Computed values

Sc3AlGaN5 [Cm]; DFT (PBEsol); unit cell volume (20 atoms) 206.7 Å³; volume per atom 10.34 Å³
face-centered cubic Ir; DFT (PBE); unit cell volume (4 atoms) 58.10 Å³
KInI2 [R-3m]; r²SCAN+rVV10; unit cell volume (hexagonal axes) 508.6 Å³; number of atoms in the cell 12; volume per atom 42.38 Å³
In2TeS5 [P1]; PET-OMAD-S (machine-learned potential); unit cell volume 219.8 Å³; number of formula units Z 1; volume per atom 27.48 Å³
Na2Ni3O4 [Immm]; MACE-MPA-0 (machine-learned potential); unit cell volume 207.6 Å³; number of atoms in the cell 18
Ag2In2GeO6 [C2/m]; r2SCAN meta-GGA; unit cell volume (22 atoms) 320.1 Å³
Ti$_3$Mo$_2$Si$_2$C$_7$ [R3m]; r2SCAN meta-GGA; unit cell volume (hexagonal axes, Z = 3) 513.4 Å³
KAmW$_4$O$_{12}$ [P4/mmm]; r²SCAN+U; unit cell volume 233.5 Å³; number of atoms in the cell 18
Fr2CsAuF6 [Fm-3m]; r2SCAN meta-GGA; unit cell volume 931.1 Å³; number of atoms in the cell 40
CdZnTe$_2$ [R3m]; bond-order (force field); unit cell volume (hexagonal axes) 368.1 Å³; number of formula units Z 3
ErNi2P2 [I4/mmm]; r2SCAN meta-GGA; unit cell volume 136.5 Å³; number of formula units Z 2; volume per atom 13.65 Å³
claudetite II (As$_2$O$_3$) [P2$_1$/c]; r²SCAN+rVV10; unit cell volume (20 atoms) 319.8 Å³